Task: estimate the DD-r²SCANH with spin-orbit coupling result for AgSrLiTe$_{2}$ in P3m1, trigonal.
Answer: lowest direct band-to-band transition energy minus band gap in DD-r2SCANH 0.00 eV

Q: What does DD-r²SCANH with spin-orbit coupling give for RbIF4 in I4/mcm?
A: The lowest direct band-to-band transition energy minus band gap in DD-r2SCANH is 0.04 eV.

Task: estimate the DD-r²SCANH with spin-orbit coupling result for BiAsO$_{4}$ in Pmn2$_{1}$, orthorhombic.
Answer: lowest direct band-to-band transition energy minus band gap in DD-r2SCANH 0.15 eV

Q: What does DD-r²SCANH with spin-orbit coupling give for cubic double perovskite MoCaBa$_{2}$O$_{6}$?
A: The lowest direct band-to-band transition energy minus band gap in DD-r2SCANH is 0.06 eV.

Task: estimate the DD-r²SCANH with spin-orbit coupling result for PaInF$_{6}$ in Cmme, orthorhombic.
Answer: lowest direct band-to-band transition energy minus band gap in DD-r2SCANH 0.00 eV

Task: estimate the DD-r²SCANH with spin-orbit coupling result for YSrRbF$_{6}$ in P$\bar{6}$, hexagonal.
Answer: lowest direct band-to-band transition energy minus band gap in DD-r2SCANH 0.00 eV

Task: estimate the DD-r²SCANH with spin-orbit coupling result for Hf$_{2}$LaNaO$_{6}$ in R3, rhombohedral.
Answer: lowest direct band-to-band transition energy minus band gap in DD-r2SCANH 0.00 eV

Task: estimate the DD-r²SCANH with spin-orbit coupling result for AuAgF$_{4}$ in I4/mcm, tetragonal.
Answer: lowest direct band-to-band transition energy minus band gap in DD-r2SCANH 0.00 eV

Q: What does DD-r²SCANH give for MgNa$_{2}$SiS$_{4}$ in I$\bar{4}$, tetragonal?
A: The lowest direct band-to-band transition energy minus band gap in DD-r2SCANH is 0.15 eV.

Task: estimate the DD-r²SCANH result for elpasolite AlLiK$_{2}$F$_{6}$.
Answer: lowest direct band-to-band transition energy minus band gap in DD-r2SCANH 0.00 eV

Q: What does DD-r²SCANH with spin-orbit coupling give for MgLa$_{2}$O$_{4}$ in I4/mmm, tetragonal?
A: The lowest direct band-to-band transition energy minus band gap in DD-r2SCANH is 0.10 eV.

Q: What does DD-r²SCANH give for KF in Fm-3m?
A: The lowest direct band-to-band transition energy minus band gap in DD-r2SCANH is 0.00 eV.

Q: What does DD-r²SCANH with spin-orbit coupling give for SrBaNH in R3m, rhombohedral?
A: The lowest direct band-to-band transition energy minus band gap in DD-r2SCANH is 0.21 eV.

Q: What does DD-r²SCANH with spin-orbit coupling give for BaLi$_{2}$GeO$_{4}$ in P6$_{3}$cm, hexagonal?
A: The lowest direct band-to-band transition energy minus band gap in DD-r2SCANH is 0.06 eV.

Q: What does DD-r²SCANH with spin-orbit coupling give for Na3Cd2Cl7 in R-3m?
A: The lowest direct band-to-band transition energy minus band gap in DD-r2SCANH is 0.14 eV.

Task: estimate the DD-r²SCANH result for Al$_{4}$Sc$_{2}$O$_{9}$ in P$\bar{3}$c1, trigonal.
Answer: lowest direct band-to-band transition energy minus band gap in DD-r2SCANH 0.16 eV